Crystal & Symmetry & Functional & Density [g/cm³] & Energy above competing phases [meV/atom] & Cohesive energy [eV/atom] & States at Fermi level [per eV per atom] \\
\hline
triclinic MoCrGaTe$_4$ & P$\bar{1}$, triclinic & r²SCAN+rVV10 & 5.91 & 170 & 3.47 & 0.13 \\